Calculated properties

crystal  space group  case  theory  result  measured
LuO3V  Pnma  P = 15 GPa  DFT (PBEsol)  magnetic moment 0.40 μB per atom  -
RbNp2SbS8  Cm  -  r2SCAN+rVV10  electric field gradient (EFG) Vzz at rubidium nuclei 2.46 ×10²¹ V/m²; asymmetry parameter of the electric field gradient at Rb 0.60; absolute value of eQV_zz/h at the rubidium nucleus 7.95 MHz; highest ν_NQR(Rb) 4.21 MHz; electric field gradient (EFG) Vzz at antimony nuclei -21.8 ×10²¹ V/m²; asymmetry parameter of the electric field gradient at Sb 0.68  -
Rb3LiZn2F9  P-3m1  -  HSE06 hybrid DFT  computed Eg (one spin channel) 8.21 eV  -
AmBrMoO4  P-1  -  r2SCAN meta-GGA  magnetic moment 0.00 μB per atom  -
CaCuIrSi2  I-4m2  -  r2SCAN meta-GGA  Im ε_inter at ħω = 3 eV 7.4; Im ε_inter at ħω = 5 eV 6.6  -
L12 CrPt3  Pm-3m  -  r2SCAN meta-GGA  N(E) within ~0.4 eV of EF 1.096 states/eV per atom; spin polarization around the Fermi energy 51.27 %; largest local spin magnetic moment μ_spin 3.157 μ_B; orbital magnetic moment of the most magnetic element 0.150 μ_B  ordered moment 2.22 μB (for Cr, 300 K, ordered alloy)
F12Rb6Tc  P-1  -  HSE06 hybrid DFT  computed Eg (one spin channel) 2.18 eV  -
LiSCN  Pnma  -  r2SCAN meta-GGA  absolute value of eQV_zz/h at the sulfur nucleus 35.8 MHz; highest ν_NQR(S) 17.9 MHz  -